- V₂ZrBa₃O₉ (space group C2): r²SCAN+U 44 component of the elastic stiffness tensor in Voigt notation 74.5 GPa, 55 component of the elastic stiffness tensor in Voigt notation 93.6 GPa, 66 component of the elastic stiffness tensor in Voigt notation 87.6 GPa, 15 component of the elastic stiffness tensor in Voigt notation 1.1 GPa, 25 component of the elastic stiffness tensor in Voigt notation -14.8 GPa, 35 component of the elastic stiffness tensor in Voigt notation -7.1 GPa
- GaGd₃O₆ (space group Cmc2₁): r2SCAN 11 component of the elastic stiffness tensor in Voigt notation 246 GPa, 12 component of the elastic stiffness tensor in Voigt notation 82.3 GPa, 13 component of the elastic stiffness tensor in Voigt notation 94.4 GPa, 22 component of the elastic stiffness tensor in Voigt notation 236 GPa, 23 component of the elastic stiffness tensor in Voigt notation 93.7 GPa, 33 component of the elastic stiffness tensor in Voigt notation 288 GPa
- MoScBa₂O₆ (space group P4₂/mnm): r²SCAN+U 11 component of the elastic stiffness tensor in Voigt notation 280 GPa, 12 component of the elastic stiffness tensor in Voigt notation 104 GPa, 13 component of the elastic stiffness tensor in Voigt notation 90.0 GPa, 33 component of the elastic stiffness tensor in Voigt notation 293 GPa, 44 component of the elastic stiffness tensor in Voigt notation 86.3 GPa, 66 component of the elastic stiffness tensor in Voigt notation 103 GPa
- InLaBa₂Se₅ (space group Cmc2₁): r²SCAN+rVV10 44 component of the elastic stiffness tensor in Voigt notation 18.5 GPa, 55 component of the elastic stiffness tensor in Voigt notation 33.1 GPa, 66 component of the elastic stiffness tensor in Voigt notation 23.7 GPa
- Pd₂Sr₃Ge₄ (space group C2/m): r2SCAN 11 component of the elastic stiffness tensor in Voigt notation 87.6 GPa, 12 component of the elastic stiffness tensor in Voigt notation 45.9 GPa, 13 component of the elastic stiffness tensor in Voigt notation 44.4 GPa, 22 component of the elastic stiffness tensor in Voigt notation 112 GPa, 23 component of the elastic stiffness tensor in Voigt notation 51.7 GPa, 33 component of the elastic stiffness tensor in Voigt notation 99.0 GPa
- Na₂AlSi₃O₉H (space group P1̄): r2SCAN 44 component of the elastic stiffness tensor in Voigt notation 40.1 GPa, 55 component of the elastic stiffness tensor in Voigt notation 39.4 GPa, 66 component of the elastic stiffness tensor in Voigt notation 34.4 GPa, 14 component of the elastic stiffness tensor in Voigt notation -5.0 GPa, 15 component of the elastic stiffness tensor in Voigt notation 6.0 GPa, 16 component of the elastic stiffness tensor in Voigt notation 8.8 GPa
- MnFe2 (space group C2/m): r2SCAN 44 component of the elastic stiffness tensor in Voigt notation 86.7 GPa, 55 component of the elastic stiffness tensor in Voigt notation 59.0 GPa, 66 component of the elastic stiffness tensor in Voigt notation 88.6 GPa, 15 component of the elastic stiffness tensor in Voigt notation -22.2 GPa, 25 component of the elastic stiffness tensor in Voigt notation 3.8 GPa, 35 component of the elastic stiffness tensor in Voigt notation 25.7 GPa
- AgSr₂Ge (space group P2₁/m): r2SCAN 11 component of the elastic stiffness tensor in Voigt notation 55.3 GPa, 12 component of the elastic stiffness tensor in Voigt notation 20.3 GPa, 13 component of the elastic stiffness tensor in Voigt notation 23.3 GPa, 22 component of the elastic stiffness tensor in Voigt notation 78.3 GPa, 23 component of the elastic stiffness tensor in Voigt notation 21.8 GPa, 33 component of the elastic stiffness tensor in Voigt notation 53.6 GPa